{"formula": "V₃Sb₂", "sg": "C2/m", "case": "121Sb Mössbauer effect", "xc": "r²SCAN", "site-averaged isomer shift δ_IS (rel. to InSb) [mm/s]": 1.44}